Computed values

[r2SCAN] orthorhombic Ca₆NbO₈ (Cmmm): volume of the unit cell = 841.2 Å³, number of atoms in the cell = 60, volume per atom = 14.02 Å³
[PET-OMat-S (machine-learned potential)] rhombohedral PdCo₃GeSi₃ (R3): cell volume (hexagonal axes) = 290.7 Å³, number of formula units Z = 3
[r2SCAN+U] orthorhombic Ba₂GdCu₃O₇ (Pmmm): volume of the unit cell (Z = 1) = 175.1 Å³
[r2SCAN] Gd4Zn3Si5 (Pmm2): unit cell volume = 235.8 Å³, number of atoms in the cell = 12, volume per atom = 19.65 Å³
[PET-MAD-S 1.6 (machine-learned potential)] orthorhombic IrWS (Pmn2₁) (remark: doubtful: it relaxed to a cell whose proportions differ from the given one's by over 8%): unit cell volume (Z = 2) = 104.7 Å³
[r2SCAN] NaLiGa2Se4 (C2221): volume of the conventional unit cell = 827.3 Å³, number of formula units Z = 4
[r2SCAN] trigonal Ti₃B₈O₆N₈ (P3̄): cell volume V = 260.0 Å³, number of formula units Z = 1, volume per atom = 10.40 Å³
[r2SCAN] orthorhombic Ga₄GeO₇ (Pmn2₁): volume of the conventional unit cell = 345.4 Å³, number of formula units Z = 2, volume per atom = 14.39 Å³
[PBE] tetragonal PrPt₃B (P4mm): volume of the conventional unit cell (Z = 1) = 84.25 Å³
[r2SCAN] hexagonal AlIrO₃ (P6₃/mmc): volume of the unit cell = 99.50 Å³, number of formula units Z = 2, volume per atom = 9.950 Å³
[LDA] zinc-blende BeO: unit-cell volume (Z = 4) = 53.14 Å³
[PBEsol] orthorhombic MoRu₅ (Cmmm): volume of the unit cell (Z = 2) = 164.2 Å³
[PET-OMat-S (machine-learned potential)] tetragonal Fe₅Tl (P4/mmm): unit cell volume = 81.60 Å³, number of atoms in the cell = 6
[HSE06] ScCoC2 (Amm2): volume of the unit cell = 82.25 Å³, number of atoms in the cell = 8
[PBEsol] tetragonal BaAuZn₃ (I4mm): cell volume (Z = 2) = 214.2 Å³, volume per atom = 21.42 Å³
[HISS] Ge3Se (Cmcm): cell volume V (Z = 4) = 325.5 Å³
[PET-OMat-S (machine-learned potential)] InSb5Al2N8 (I-4m2): cell volume = 515.3 Å³, number of atoms in the cell = 32
[r2SCAN] YTlTe2 (R-3m): unit-cell volume (hexagonal axes, Z = 3) = 419.5 Å³, volume per atom = 34.96 Å³
[r2SCAN+rVV10] monoclinic TlBiO₂ (C2/c): unit cell volume (16 atoms) = 326.7 Å³
[PET-OMat-S (machine-learned potential)] orthorhombic AuSnInSe₃ (Cmcm): volume of the unit cell (Z = 4) = 644.1 Å³
[LDA] rhombohedral HfTa₂NbC₄ (R3m): conventional cell volume (hexagonal axes) = 265.1 Å³, number of formula units Z = 3
[MACE-MPA-0 (machine-learned potential)] trigonal FeIr₃Ni₂Si₃ (P3m1): unit-cell volume (9 atoms) = 126.3 Å³, volume per atom = 14.03 Å³
[SCAN+rVV10] tetragonal ordered In₀.₅Al₀.₂₅Ga₀.₂₅Se (I4̄2m): unit cell volume (16 atoms) = 404.9 Å³
[r2SCAN] Co8Pt3 (C2/m): volume of the conventional unit cell = 269.3 Å³, number of atoms in the cell = 22
[rev-vdW-DF2] monoclinic ZrCl₄ (P2/c): cell volume V = 272.3 Å³, number of formula units Z = 2, volume per atom = 27.23 Å³
[PET-OMAD-S (machine-learned potential)] trigonal BaMg₂AsSb (P3m1): volume of the conventional unit cell = 145.0 Å³, number of formula units Z = 1
[r2SCAN+rVV10] BPS4 (I222): unit-cell volume = 259.7 Å³, number of formula units Z = 2
[r2SCAN+rVV10] orthorhombic Tl₂CdTiO₄ (Pmn2₁): volume of the unit cell = 297.6 Å³, number of formula units Z = 2, volume per atom = 18.60 Å³
[optB86b-vdW] tetragonal Ca₂MgAuN (P4/mmm): unit cell volume (Z = 1) = 98.54 Å³, volume per atom = 19.71 Å³
[r2SCAN+rVV10] monoclinic Rb₂AgCl₇ (C2/m): unit-cell volume = 578.2 Å³, number of formula units Z = 2
[MACE-MPA-0 (machine-learned potential)] cubic NaPbCoH₆ (F4̄3m): cell volume V = 382.8 Å³, number of formula units Z = 4
[r2SCAN] tetragonal FeAlSn (I4mm): cell volume = 92.90 Å³, number of atoms in the cell = 6